DFT results

r²SCAN predicts that NaSbSe$_{3}$ (C2/m, monoclinic) has a unit cell volume (Z = 4) of 603.2 Å³.
GGA-PBEsol predicts that PbCu$_{2}$GeS$_{4}$ (I$\bar{4}$, tetragonal) has a volume of the unit cell of 339.1 Å³ and a number of atoms in the cell of 16.
AM05 predicts that FeSi-type RuSi (P213) has a volume of the unit cell of 102.9 Å³ and a number of formula units Z of 4.
r²SCAN+U predicts that WCrO$_{3}$F$_{3}$ (R3, rhombohedral) has a volume of the conventional unit cell (hexagonal axes, 24 atoms) of 311.3 Å³.
r²SCAN gives YCsTe$_{2}$ (P$\bar{3}$m1, trigonal) a volume of the unit cell of 160.9 Å³, a number of atoms in the cell of 4 and a volume per atom of 40.22 Å³.
N12 predicts that Ag2ZnSiS2Te2 (Fmm2) has a unit cell volume of 788.6 Å³ and a number of atoms in the cell of 32.
GGA-PBEsol predicts that NiAgNbTa (P4mm, tetragonal) has a volume of the unit cell (4 atoms) of 62.77 Å³ and a volume per atom of 15.69 Å³.
HSE predicts that NiBa$_{2}$TeO$_{6}$ (Fm$\bar{3}$m, cubic) (remark: not the ground state) has a cell volume V of 532.1 Å³ and a number of atoms in the cell of 40.
r²SCAN+rVV10 gives C13H11ClF3NO2 (P-1) a volume of the conventional unit cell (62 atoms) of 607.6 Å³.
GGA-PBEsol gives ordered Ta$_{0.5}$Nb$_{0.5}$BiP (Pm, monoclinic) a unit-cell volume of 242.9 Å³ and a number of atoms in the cell of 12.
LDA predicts that Sb$_{2}$O$_{2}$S (Pnnm, orthorhombic) (remark: doubtful: it relaxed to a cell whose proportions differ from the given one's by over 8%) has a unit cell volume (10 atoms) of 161.6 Å³ and a volume per atom of 16.16 Å³.
PET-OMat-S (machine-learned potential) gives BiZn$_{4}$As$_{2}$ (P1, triclinic) a cell volume of 305.6 Å³ and a number of atoms in the cell of 14.
GGA-PBE predicts that Cs3K2Cl5 (P4/mmm) has a unit-cell volume of 334.8 Å³, a number of formula units Z of 1 and a volume per atom of 33.48 Å³.
GGA-PBEsol gives Sn$_{3}$Mn$_{10}$Ca$_{4}$K$_{6}$Sb$_{7}$ (P4mm, tetragonal) a cell volume of 772.8 Å³ and a number of atoms in the cell of 30.
PET-MAD-S 1.6 (machine-learned potential) gives ZnGeAs2 (R3m) a unit cell volume (hexagonal axes) of 273.7 Å³ and a number of atoms in the cell of 12.
r²SCAN+U predicts that CuCsO$_{2}$ (R$\bar{3}$, rhombohedral) has a conventional cell volume (hexagonal axes) of 1458 Å³, a number of formula units Z of 18 and a volume per atom of 20.25 Å³.